Ba2TeSe [R-3m], holes; HSE06 with spin–orbit coupling; peak τ-scaled power factor σS²/τ at 300 K under the constraint abs(S) ≥ 100 μV K⁻¹ 4.7 ×10¹⁰ W/(m K² s); peak τ-scaled power factor σS²/τ at 600 K under the constraint abs(S) ≥ 100 μV K⁻¹ 20 ×10¹⁰ W/(m K² s)
SrAc₂Se₄ [I4̄2d]; r2SCAN+rVV10; electron occupation of the 6d subshell per actinium atom 1.9; electron occupation of the 5f subshell per actinium atom 0.5; barycentre of the filled part of the Ac 5f band referenced to the valence band edge Ev -2.59 eV; electron occupation of the 4p subshell per selenium atom 4.8; barycentre of the filled part of the Se 4p band referenced to the valence band edge Ev -1.67 eV
Fe3Pd4Pt [Pmma]; r²SCAN; net magnetic moment μ 1.4 μB per atom
Sc₂Mn₂CSi₂ [I4/mmm]; HISS; near-Fermi-level density of states (DOS, window half-width ≈ 0.4 eV) 0.323 states/eV per atom; spin polarization P close to the Fermi level 63.29 %; maximum local spin moment 1.816 μ_B
YMg₃AsP₂ [C2/m]; r2SCAN+rVV10; atomic volume 21 Å³/atom
YZn(110) [Pm3̄m] grown on MgO(100) [Fm3̄m]; r2SCAN+rVV10 (remark: this method failed a lab check: work of separation); work of separation W_sep 0.84 J m-2
SrNb₅Se₈(100) slab [C2/m], top layer 1.5 Se (out of 2 Se), then Nb; r²SCAN; E_vac − EF 5.3 eV
Y4PSeS2 [P2/m]; r²SCAN; L* (CIELAB colour) 65; CIELAB a* 30; CIELAB b* 42; C*ab 52
ZnInAlSe4 [I-4]; r2SCAN+rVV10; convex hull distance ΔE_hull 1 meV atom⁻¹; cohesive energy of the solid 3.55 eV atom⁻¹; D_calc 4.93 g/cc
ordered IrPTe₀.₂₅Se₀.₇₅ [R3]; r²SCAN; frequency of the lowest Γ-point optical mode (negative values denote imaginary frequencies) 122.9 cm⁻¹
CoTi(PO₄)₂ [P1̄]; r2SCAN+U; bulk modulus K 60 GPa
CoIn₂SnO₆ [R3]; r2SCAN+U; modulus of rigidity 66.8 GPa; Young's modulus E 177 GPa; Poisson's ratio ν 0.33; D_calc 6.93 g/cc; incompressibility K 169 GPa; universal anisotropic index 0.24
Tl₃Pb₂SbS₆ [C2/m]; HSE06; computed band-gap energy 0.6 eV
VNi [Amm2]; MS-B86bl (remark: doubtful: it includes the strain energy of another functional's geometry); ΔHf -0.1 eV atom⁻¹
LaAgOS [P4/nmm]; r²SCAN; most intense Raman peak 106 cm⁻¹; integrated intensity of the strongest Raman line as a percentage of the total 27; Raman scattering efficiency of the most intense mode 540 ×10⁻⁹ per cm per sr; spectrally integrated Raman efficiency (all bands) 2100 ×10⁻⁹ per cm per sr; average high-frequency dielectric constant ε∞ 6.23
Ce₃RuSn₆ [Cmcm]; r²SCAN; electron occupation of the 5d subshell per cerium atom 2.2; centroid of the occupied Ce 5d PDOS (EF = 0) -2.21 eV; electron occupation of the 4f subshell per cerium atom 1.1; centroid of the occupied Ce 4f PDOS (EF = 0) -0.42 eV; electron occupation of the 4d subshell per ruthenium atom 7.5; centroid of the occupied Ru 4d PDOS (EF = 0) -2.19 eV
NiAuSb₄ [P2₁/c]; r²SCAN; root-mean-square band velocity at EF 5.45 10⁵ m/s
NiTa₂O₆ [P4₂/mnm], Mg on the Ni site, 1 in 4; PBEsol+DMFT; maximum long-time d-shell magnetic moment in the paramagnetic phase 1.859 μ_B; largest instantaneous d-shell magnetic moment 1.901 μ_B
TiN(100) [Fm3̄m] grown on GdGaO₃(100) [Pnma]; r2SCAN+rVV10; smallest cross-interface atomic separation 1.93 angstrom; interface dipole (ID) -0.512 eV
PON₃H₆ [P2₁/c]; r2SCAN+rVV10 shifted to the HSE06 gap; direct absorption onset at α = 1 μm⁻¹ 7.02 eV; computed energy difference ΔE (absorption onset minus band gap) 0.49 eV; direct absorption onset at α = 10 μm⁻¹ 8.29 eV; direct absorption coefficient at 589 nm 0.00 per μm; theoretical maximum power conversion efficiency of a 0.5 μm thick solar cell from direct absorption 0.0 %
NiMnF6 [R-3]; r2SCAN+U; frequency of the highest phonon mode 710 cm⁻¹; maximum longitudinal phonon frequency at the Gamma point 707 cm⁻¹; average phonon frequency 327 cm⁻¹; Debye temperature θD from the average phonon frequency 628 K; max. phononic bandgap width 110 cm⁻¹; zero-point energy 60.9 meV atom⁻¹
Ag₂NiVS₄ [P4̄2m]; r²SCAN; ΔHf -0.6 eV atom⁻¹
ScTaC2 [R-3m]; r²SCAN; ΔHf -0.8 eV atom⁻¹
BaPdSb [P-6m2]; r2SCAN+rVV10; bulk modulus K 58 GPa